Boltzmann equation in r2SCAN+U run on CaCu3Fe2Sb2O12 [Pn-3] (remark: without scattering by spins) finished: ratio of maximum to minimum directional lattice thermal conductivity at room temperature from the Boltzmann transport equation with r2SCAN+U = 1.00, minimum over directions of the lattice thermal conductivity κ_l at room temperature from Boltzmann transport using r2SCAN with a Hubbard U correction = 8.25 W/m-K, directionally averaged κ_L at room temperature (BTE, r2SCAN+U) = 8.25 W/m-K, mean phonon thermal conductivity κ_ph at room temperature and 20 nm grain size calculated using r2SCAN with a Hubbard U correction = 3.03 W/m-K